We ran PBE+D3(BJ) on BiSbTe3 [P21/m] and found that its unit cell volume (10 atoms) is 324.3 Å³.

When CuMg28MnO32 [P4/mmm] is calculated with r²SCAN+U, the unit cell volume (Z = 1) is 590.2 Å³ and the volume per atom is 9.520 Å³.

When Al3NPAs [P3m1] is calculated with PET-OMAD-S (machine-learned potential), the unit cell volume is 105.2 Å³ and the number of formula units Z is 1.

We ran HSEsol on ordered GeS0.8Te0.2 [C2/m] and found that its unit cell volume (20 atoms) is 410.9 Å³.

We ran DFT (r2SCAN) on HfTa4N4 [I4/m] and found that its unit cell volume (18 atoms) is 211.8 Å³ and its volume per atom is 11.77 Å³.

We ran DFT (r2SCAN) on Y2ZnGa [P4/mmm] and found that its unit cell volume is 90.60 Å³ and its number of formula units Z is 1.

We ran vdW-DF3-opt1 on GaAl3As4 [Amm2] and found that its unit cell volume is 368.0 Å³ and its number of formula units Z is 2.

When wurtzite CdS [P63mc] is calculated with hybrid DFT (HSE06), the unit cell volume is 102.0 Å³, the number of formula units Z is 2 and the volume per atom is 25.50 Å³.